First-principles data

## Ba2ZrSe4 (I4/mmm)
r2SCAN+rVV10 results
electron effective mass m_n* (density of states): 0.84 m₀
effective density of states for electrons at T = 300 K: 1.9e+19 cm⁻³
gap to the next-higher conduction band: 0.87 eV
hole eff. mass: 0.82 m₀
hole DOS effective mass: 1.9 m₀
VB effective density of states at 300 K: 6.4e+19 cm⁻³

## rhombohedral CoMn3O8 (R-3m, rhombohedral)
r2SCAN+U+rVV10 results
electron effective mass m_n* (density of states): 1.6 m₀
effective density of states for electrons at T = 300 K: 5.2e+19 cm⁻³
energy offset of the next same-spin conduction band: 0.62 eV
energy of the opposite-spin conduction band minimum above the CBM: 0.32 eV
hole eff. mass: 3.8 m₀
hole DOS effective mass: 12 m₀

## monoclinic PmO(OH) (P2_1/m, monoclinic)
r2SCAN results
electron effective mass m_n* (density of states): 0.49 m₀
effective density of states for electrons at T = 300 K: 8.5e+18 cm⁻³
gap to the next-higher conduction band: 0.50 eV
hole eff. mass: 2.1 m₀
hole DOS effective mass: 2.3 m₀
VB effective density of states at 300 K: 8.6e+19 cm⁻³

## triclinic C12H10N2O3 (P-1, triclinic)
r2SCAN+rVV10 results
electron effective mass m_n* (density of states): 8.1 m₀
effective density of states for electrons at T = 300 K: 5.8e+20 cm⁻³
gap to the next-higher conduction band: 0.09 eV
hole eff. mass: 8.3 m₀
hole DOS effective mass: 8.2 m₀
VB effective density of states at 300 K: 5.9e+20 cm⁻³

## Ba5In4Sb6 (Pmmn)
r2SCAN+rVV10 results
electron effective mass m_n* (density of states): 0.91 m₀
effective density of states for electrons at T = 300 K: 2.2e+19 cm⁻³
gap to the next-higher conduction band: 0.00 eV
hole eff. mass: 0.51 m₀
hole DOS effective mass: 0.49 m₀
VB effective density of states at 300 K: 8.5e+18 cm⁻³

## monoclinic CsNiMnCl6 (C2, monoclinic)
r2SCAN+U+rVV10 results
electron effective mass m_n* (density of states): 7.7 m₀
effective density of states for electrons at T = 300 K: 5.3e+20 cm⁻³
energy offset of the next same-spin conduction band: 2.25 eV
hole eff. mass: 22 m₀
hole DOS effective mass: 13 m₀
VB effective density of states at 300 K: 1.2e+21 cm⁻³

## C7H10I2N2OSe (P-1)
r2SCAN+rVV10 results
electron effective mass m_n* (density of states): 7.0 m₀
effective density of states for electrons at T = 300 K: 4.6e+20 cm⁻³
gap to the next-higher conduction band: 0.02 eV
hole eff. mass: 6.4 m₀
hole DOS effective mass: 8.1 m₀
VB effective density of states at 300 K: 5.7e+20 cm⁻³

## monoclinic KSeO2F (P2_1/m, monoclinic)
r2SCAN results
electron effective mass m_n* (density of states): 3.8 m₀
effective density of states for electrons at T = 300 K: 1.9e+20 cm⁻³
gap to the next-higher conduction band: 0.02 eV
hole eff. mass: 3.6 m₀
hole DOS effective mass: 5.7 m₀
VB effective density of states at 300 K: 3.5e+20 cm⁻³

## Rb3VO2S2 (Fmm2)
r2SCAN+rVV10 results
electron effective mass m_n* (density of states): 2.5 m₀
effective density of states for electrons at T = 300 K: 9.7e+19 cm⁻³
gap to the next-higher conduction band: 0.35 eV
hole eff. mass: 1.7 m₀
hole DOS effective mass: 2.7 m₀
VB effective density of states at 300 K: 1.1e+20 cm⁻³

## triclinic C12H14FeN2O2S2 (P-1, triclinic)
r2SCAN+rVV10 results
electron effective mass m_n* (density of states): 8.9 m₀
effective density of states for electrons at T = 300 K: 6.6e+20 cm⁻³
gap to the next-higher conduction band: 0.01 eV
hole eff. mass: 15 m₀
hole DOS effective mass: 11 m₀
VB effective density of states at 300 K: 8.6e+20 cm⁻³

## Li4TmY3Te8 (R-3m)
r2SCAN+rVV10 results
electron effective mass m_n* (density of states): 0.88 m₀
effective density of states for electrons at T = 300 K: 2.1e+19 cm⁻³
gap to the next-higher conduction band: 0.01 eV
hole eff. mass: 0.58 m₀
hole DOS effective mass: 1.7 m₀
VB effective density of states at 300 K: 5.7e+19 cm⁻³

## monoclinic Gd2ICl5 (Pm, monoclinic)
r2SCAN+rVV10 results
electron effective mass m_n* (density of states): 24 m₀
effective density of states for electrons at T = 300 K: 2.9e+21 cm⁻³
energy offset of the next same-spin conduction band: 0.02 eV
energy of the opposite-spin conduction band minimum above the CBM: 0.62 eV
hole eff. mass: 1.4 m₀
hole DOS effective mass: 3.9 m₀

## hexagonal Na3Sr3Bi2P (P-62m, hexagonal)
r2SCAN+rVV10 results
electron effective mass m_n* (density of states): 0.13 m₀
effective density of states for electrons at T = 300 K: 1.2e+18 cm⁻³
gap to the next-higher conduction band: 0.30 eV
hole eff. mass: 0.31 m₀
hole DOS effective mass: 0.69 m₀
VB effective density of states at 300 K: 1.4e+19 cm⁻³

## trigonal PdAlPaO6 (P312, trigonal)
r2SCAN results
electron effective mass m_n* (density of states): 13 m₀
effective density of states for electrons at T = 300 K: 1.2e+21 cm⁻³
gap to the next-higher conduction band: 0.05 eV
hole eff. mass: 3.1 m₀
hole DOS effective mass: 5.9 m₀
VB effective density of states at 300 K: 3.6e+20 cm⁻³

## tetragonal Tl2HgSiSe4 (I-42m, tetragonal)
r2SCAN+rVV10 results
electron effective mass m_n* (density of states): 0.53 m₀
effective density of states for electrons at T = 300 K: 9.6e+18 cm⁻³
gap to the next-higher conduction band: 1.16 eV
hole eff. mass: 0.75 m₀
hole DOS effective mass: 1.3 m₀
VB effective density of states at 300 K: 3.6e+19 cm⁻³

## orthorhombic Sb6O13 (Imm2, orthorhombic)
r2SCAN results
electron effective mass m_n* (density of states): 0.51 m₀
effective density of states for electrons at T = 300 K: 9.1e+18 cm⁻³
gap to the next-higher conduction band: 1.14 eV
hole eff. mass: 2.2 m₀
hole DOS effective mass: 4.4 m₀
VB effective density of states at 300 K: 2.3e+20 cm⁻³